DFT results

Q: What does HSE06+D3 give for Cd₄ZnSe₅ in No. 36?
A: The unit-cell volume is 1061 Å³ and the number of formula units Z is 4.

Task: estimate the DFT-PBEsol result for hafnium titanate in No. 113.
Answer: unit-cell volume (12 atoms) 136.0 Å³

Task: estimate the DFT-r2SCAN result for rocksalt magnesium sulphide.
Answer: unit-cell volume 140.9 Å³, number of formula units Z 4 and volume per atom 17.61 Å³

Q: What does LAK give for Sc₂InAlN₄ in No. 65?
A: The unit-cell volume is 179.3 Å³ and the number of formula units Z is 2.